Computed values

[DFT (r2SCAN)] VPt [#65]: unit cell volume = 113.1 Å³, number of atoms in the cell = 8